When Sr2MgNbO6 [Fm-3m] is calculated with r2SCAN, the Curie point temperature is 131 K, the mean-field ordering temperature is 189 K, the asymptotic Curie temperature is 189 K and the magnon bandwidth is 947 meV.

When a F atom occupying a Se lattice site in ordered Sb2Se0.75S2.25 [P-1] (Wyckoff position 2i (0.27, 0.3, 0.29), at the chemical potential limit that most favours the defect) is calculated with r²SCAN+rVV10 with HSE06 band edges, the defect formation energy ΔHD,q (q = +1, EF = EV) is -0.49 eV, the defect formation energy ΔHD,q (q = 0, EF = EV) is 1.08 eV and the defect formation energy ΔHD,q (q = -1, EF = EV) is 2.04 eV.

When ZnPSe3 [R-3] is calculated with rVV10, the C33 is 35.36 GPa, the C44 is 7.11 GPa, the maximum phonon frequency at Γ (simulation cell) is 434.3 cm-1 and the polycrystalline Poisson's ratio ν (Hill average) is 0.296.

When a Ge atom occupying a Ga lattice site next to a Cd atom occupying a Ga lattice site in wurtzite GaN [P6_3mc] is calculated with HSE06, the ε(0/1+) − Ev is 0.09 eV and the donor ionization energy (0/1+) is 3.11 eV.

When Rb2Cu(H2P2O7)2·2H2O [P-1] is calculated with r2SCAN, the magnetization M is 0.03 μB per atom.

We ran r2SCAN on IrSn2 [Fm-3m] and found that its E_f is -0.29 eV per atom.

We ran MEAM (force field) on the (11-20) surface of FeCo3 [R-3m] (7.4 Å film) (remark: doubtful: the cell isn't fully relaxed) and found that its surface energy σ is 2.17 J/m².

We ran r²SCAN+rVV10 on amorphous Si0.59Al0.3Zr0.11O1.044N0.538 (remark: a learned potential made the glass) and found that its average Al Born effective charge Z* is 2.81 e, its average N Born effective charge Z* is -2.28 e, its average O Born effective charge Z* is -1.93 e, its average Si Born effective charge Z* is 3.25 e and its average Zr Born effective charge Z* is 4.48 e.